{"formula": "NiSnF6", "sg": "R-3, #148", "xc": "HSE06", "unit cell volume (hexagonal axes) [Å³]": 335.5, "number of atoms in the cell": 24, "volume per atom [Å³]": 13.98}
{"formula": "rock salt SnSe", "xc": "PBEsol", "unit cell volume (Z = 4) [Å³]": 209.8}
{"formula": "Ba2Zr2Fe2As4O", "sg": "I4/mmm, #139", "xc": "r2SCAN", "unit cell volume [Å³]": 497.4, "number of atoms in the cell": 22}
{"formula": "Ti3Mg2", "sg": "R-3m, #166", "xc": "r²SCAN+D3(BJ)", "unit cell volume (hexagonal axes) [Å³]": 276.1, "number of formula units Z": 3}
{"formula": "LaPd3Se4", "sg": "Pm-3n", "xc": "r2SCAN", "unit cell volume [Å³]": 354.7, "number of atoms in the cell": 16}
{"formula": "MgHgSe2", "sg": "Pna2_1, #33", "xc": "PET-MAD-S 1.6+D3(BJ) (machine-learned potential)", "unit cell volume [Å³]": 440.5, "number of formula units Z": 4, "volume per atom [Å³]": 27.53}
{"formula": "CsTi3Bi5", "sg": "P6/mmm, #191", "xc": "HSE06+D3", "unit cell volume [Å³]": 249.1, "number of atoms in the cell": 9}
{"formula": "CsCl-type ZnO", "xc": "SevenNet-0 (machine-learned potential)", "unit cell volume (2 atoms) [Å³]": 19.46}
{"formula": "CuHgBe2InTe5", "sg": "P1, #1", "xc": "r2SCAN", "unit cell volume [Å³]": 278.1, "number of formula units Z": 1}
{"formula": "HfZr4Ta3S16", "sg": "P3m1, #156", "xc": "PBE+D3(BJ)", "unit cell volume (24 atoms) [Å³]": 490.3}
{"formula": "AlCuZn2", "sg": "P6_3/mmc, #194", "xc": "r2SCAN", "unit cell volume (Z = 2) [Å³]": 115.6, "volume per atom [Å³]": 14.45}
{"formula": "LiSrBi", "sg": "P4/nmm, #129", "xc": "r2SCAN", "unit cell volume (Z = 2) [Å³]": 176.1}
{"formula": "Pt2Ga2Si", "sg": "P-3m1, #164", "xc": "r2SCAN", "unit cell volume (Z = 1) [Å³]": 80.15, "volume per atom [Å³]": 16.03}
{"formula": "AcAlSiH", "sg": "P3m1", "xc": "r2SCAN", "unit cell volume (4 atoms) [Å³]": 77.04}
{"formula": "TiMnFeGa", "sg": "F-43m, #216", "xc": "optB88-vdW", "unit cell volume (Z = 4) [Å³]": 201.9, "volume per atom [Å³]": 12.62}
{"formula": "Hf2MoC3", "sg": "P-3m1", "xc": "r2SCAN", "unit cell volume (6 atoms) [Å³]": 70.01}